Calculated properties

[r²SCAN] Sc₂Ni₂Al (C2/c): volume-specific absorption cross-section σ_abs/V of a small sphere in H₂O (400–700 nm) = 18 μm²/μm³, volume-specific absorption cross-section σ_abs/V of a small sphere in H₂O (700–1350 nm) = 5.3 μm²/μm³
[r²SCAN] NH₄CaCl₃ (Pmc2₁): single-crystal elastic constant C11 = 65.0 GPa, single-crystal elastic constant C12 = 16.0 GPa, single-crystal elastic constant C13 = 15.9 GPa, single-crystal elastic constant C22 = 38.6 GPa, single-crystal elastic constant C23 = 22.4 GPa, single-crystal elastic constant C33 = 40.3 GPa
[HSE06] Pb₂CdNpO₆ (P2₁/c): computed direct band gap = 3.38 eV
[r2SCAN+rVV10] ordered In₀.₅Al₀.₅Sb (R3m): dω_max/dP = 6.5 cm-1/GPa, −∂ln ν/∂ln V for the topmost phonon mode = 1.07, smallest Gruneisen parameter of phonon modes at 50 cm-1 and above = 0.8, B = 51 GPa
[r2SCAN+rVV10] Li₃TaTe₄ (P4̄3m), (100) surface plane (remark: may be polar): γ_surf = 0.39 J/m2
[r2SCAN shifted to the HSE06 gap] Rb₂TiHF₇ (P2₁/m): direct-transition absorption onset at α = 1 × 10⁴ cm⁻¹ = 7.28 eV, computed absorption edge offset above Eg = 0.05 eV, direct-transition absorption onset at α = 10 × 10⁴ cm⁻¹ = 7.36 eV, α_dir(589 nm) = 0.00 per μm, η_max of an ideal 0.5 μm thick solar cell (direct transitions only) = 0.0 %
[TASK] BaAgSbO₄ (P4̄2c) (remark: doubtful): harmonic average of the effective mass of holes over crystal directions = 2.685 mₑ
[r2SCAN+rVV10] Sr₂NpTe₄ (Pbam): energy of cohesion = 4.25 eV/atom, density = 5.94 g/cc
[LDA] Ca₈SnGeP₂ (I4/mmm) (remark: without LO-TO splitting): highest optical phonon frequency at Γ = 228 cm^-1
[PBEsol+DMFT] Co5Al (P4/mmm): max. long-lived d moment (PM state) = 0.909 μB, maximum short-time (τ = 0) d-shell moment = 1.664 μB, quasiparticle mass enhancement = 2.345
[HSE06] C₁₂H₁₂Cl₃N₂Sb (P1̄): computed E_gap = 3.68 eV
[MACE-MPA-0 (machine-learned potential)] ordered Mg₀.₇₅Zn₀.₂₅O (Pm3̄m), -3% strain applied along the [111] axis: strain-induced change in total energy = 7.863 meV/atom, uniaxial stress (+ tensile, − compressive) = -8.447 GPa
[PBEsol] Mg₂PtRhCu₄ (I4/mmm) (remark: without LO-TO splitting): highest optical phonon frequency at Γ = 336 cm^-1
[r²SCAN] LaMgGeF (P4/nmm): average Bader charge of La = 1.87 e, average Bader charge of Mg = 1.51 e, average Bader charge of Ge = -2.52 e, average Bader charge of F = -0.85 e
[r2SCAN+U] Y₂MnHfO₆ (P2₁/c): splitting between the top valence band and the next same-spin band = 0.00 eV
[r2SCAN+rVV10] amorphous In₀.₅₇Mg₀.₃Al₀.₁₃O₁.₃₅ (remark: a learned potential made the glass): density = 5.51 g/cc
[r²SCAN] Ca2TiRh5B2 (P4/mbm): interband ε2 at 0.5 eV = 78, interband ε2 at 0.75 eV = 36, interband ε2 at 1 eV = 29, interband ε2 at 1.25 eV = 21, interband ε2 at 1.5 eV = 17, interband ε2 at 2 eV = 17
[r2SCAN+rVV10] CoAu₂Te₅ (P2₁/m): volume per atom = 24.7 Å³/atom
[r²SCAN] Mg₁₄CoNi (Amm2): free-carrier plasma frequency = 4.92 eV, rms Fermi velocity ⟨v_F²⟩^(1/2) = 7.57 ×10⁵ m/s, λ × ρ0 = 16.8 ×10⁻¹⁶ Ω m², ħω_p,min = 4.64 eV, Drude plasma energy (maximum over directions) = 5.12 eV, product of bulk resistivity and mean free path (ρ0λ) along the optimal axis = 15.8 ×10⁻¹⁶ Ω m²
[r²SCAN] Y₂MgCo₉ (R3m): μ_0M_s = 0.94 T
[r2SCAN+rVV10] Cs₄CuAgP₂ (C2/m): me* (DOS) = 0.66 mₑ, effective density of states at the conduction band edge at 300 K = 1.3e+19 cm^-3, energy separation to the next conduction band = 0.86 eV, effective mass of holes = 1.5 mₑ, valence band DOS mass = 1.5 mₑ, NV (300 K) = 4.6e+19 cm^-3
[r2SCAN+rVV10] Sr2SnS4 (Ama2): principal EFG component Vzz at the Sn site = 3.97 ×10²¹ V/m², ηQ(Sn) = 0.52
[r²SCAN] PdTa4S8 (P63/mmc): density of electronic states at εF = 0.46 per eV per atom
[HSE12s] Pu₂O₂Te (P3̄m1): magnetic moment per atom = 2.00 μB per atom